β-tripotassium hexafluoroaluminate was studied in r2SCAN, where its volume per atom equals 15.1 Å^3/atom.
MgNiPt2O6 (Cmmm) was studied in r²SCAN+U, where its static k value equals 11.3.
Ta3Al2N (P4_132) was studied in r2SCAN, where its ε′(633 nm) equals 3.4 and its Im(ε) at 633 nm equals 25.
GaBAs2 (I-42d) was studied in r²SCANh, where its calculated minimum direct band gap equals 1.70 eV, its crystal density equals 5.43 g/cc and its energy relative to competing phases equals 113 meV per atom.
CaCoBN (P4/nmm) was studied in r2SCAN, where its logarithmic volume derivative of the magnetic moment equals 1.10 and its bulk modulus B equals 135 GPa.
Within r²SCAN+rVV10, SrYAuTeSe2 (Cmcm) is found to have a principal EFG component V_zz at the Sr site of -2.22 ×10²¹ V/m², a quadrupole asymmetry parameter for strontium of 0.62, an absolute value of eQV_zz/h at the strontium nucleus of 16.3 MHz, a Sr NQR frequency ν_NQR (highest line) of 2.64 MHz, a principal EFG component V_zz at the Y site of 3.41 ×10²¹ V/m² and a quadrupole asymmetry parameter for yttrium of 0.09.
RaSi(PO4)2 (C2/m) was studied in r²SCAN with spin–orbit coupling, where its VB spin splitting equals 0.00 meV, its coefficient α of the SOC-induced valence-band spin splitting equals 0.00 eV Å, its spin-splitting energy ΔE (CB) equals 0.00 meV and its SOC-induced spin-splitting parameter α (conduction band) equals 0.00 eV Å.
Within PBEsol, Ba5P4 (Cmce) (+3% biaxial strain in the (001) plane, other dimensions held) is found to have a calculated band gap of 0.88 eV.
Rh3PdB2 (C2/m) was studied in r2SCAN, where its electron occupation of the 4d subshell per rhodium atom equals 8.2, its rhodium 4d band centre (filled states only, Fermi level at zero) equals -2.91 eV, its electron occupation of the 4d subshell per palladium atom equals 9.2, its palladium 4d band centre (filled states only, Fermi level at zero) equals -2.90 eV, its electron occupation of the 2p subshell per boron atom equals 2.3 and its boron 2p band centre (filled states only, Fermi level at zero) equals -4.49 eV.
Within r2SCAN, Sm(HCO2)3 (R3m) (remark: signs depend on the cell's orientation) is found to have a piezoelectric strain coefficient d15 of -6.4 pC/N, a piezoelectric strain coefficient d22 of 3.8 pC/N, a piezoelectric strain coefficient d31 of 0.4 pC/N and a piezoelectric strain coefficient d33 of -3.0 pC/N.
Within HSE06, substitutional carbon on the oxygen site in KTP-type potassium germanyl phosphate (site 4a at 0.11 0.81 0.53) is found to have a (2+/+) charge transition level above the VBM of 2.09 eV, a (2+/+) charge transition level below the CBM of 3.55 eV, a (-/2-) charge transition level above the VBM of 4.91 eV and a (-/2-) charge transition level below the CBM of 0.73 eV.
The oxygen self-interstitial in PdGeO4 (C2/m) (in equilibrium with the phases into which the crystal would decompose) was studied in r²SCAN+rVV10 with HSE06 band edges, where its E_f(q = 0, E_F = E_VBM) equals 2.08 eV and its E_f(q = -1, E_F = E_VBM) equals 5.44 eV.
ThFe (Cmcm) was studied in r2SCAN, where its formation enthalpy equals 0.13 eV/atom.
CuBe2GaTe4 (I-42m) (at 600 K) was studied in r²SCAN+rVV10, where its lattice thermal conductivity κ_L in the a direction equals 9.8 W/(m K), its lattice contribution to the b-axis thermal conductivity equals 9.8 W/(m K) and its lattice thermal conductivity along the c axis equals 8.3 W/(m K).
Hg5ZnSe2Te4 (P3m1) was studied in r2SCAN (remark: doubtful: two programs disagree under PBEsol), where its volume per atom equals 32.3 Å^3/atom.
Within r2SCAN, MgZn4Se3Te2 (R3m) is found to have a lowest optical-branch frequency at the BZ center (negative for an imaginary mode) of 28.67 cm-1.
BaSr2TiO5 (Immm) (at 300 K) was studied in r2SCAN, where its κ_L along a in a single 100 nm grain equals 4.1 W/(m K), its κ_L along b in a single 100 nm grain equals 2.5 W/(m K) and its intragranular κ_lat along the c axis (grain size 100 nm) equals 1.7 W/(m K).
Ti3MoIr(0 0 1) (Cmcm) (4.4 Å film) was studied in PBEsol, where its E_surf equals 2.38 J/m2.
Within r2SCAN, SrZrSi2O7 (C2) (remark: signs depend on the cell's orientation) is found to have a piezoelectric strain coefficient d34 of -8.7 pC/N and a piezoelectric strain coefficient d36 of 0.1 pC/N.
Within r²SCAN+rVV10, P-3m1 Sb2Te(0001) on P63/mmc Nb2AlC(0001) is found to have a work per unit area to separate the interface into two free surfaces of 2.09 J/m2, a shortest interatomic distance across the interface of 2.72 Å and a contact potential difference of -0.739 eV.
dimagnesium tricarbide (C2/m) (+2.4% uniaxial strain along [001]) was studied in r²SCAN+D4, where its E_strained − E_unstrained equals 1.564 meV per atom and its σ (uniaxial, tension positive) equals 1.970 GPa.
Within r2SCAN, ErMnSi (Pnma) is found to have a mean atoms-in-molecules (AIM) charge on Er of 1.47 e, a mean atoms-in-molecules (AIM) charge on Mn of 0.14 e and a mean atoms-in-molecules (AIM) charge on Si of -1.62 e.
A neutral missing phosphorus atom (site 2 of 4) in InAl3P4 (R3m) (32-atom cell) was studied in HISS, where its calculated electronic gap between occupied and empty levels equals 0.000 eV.
BaBr2F8 (I-4) was studied in r2SCAN, where its distance to the convex hull equals 0.0 meV per atom, its cohesive energy per atom equals 2.93 eV/atom and its crystal density equals 3.98 g/cc.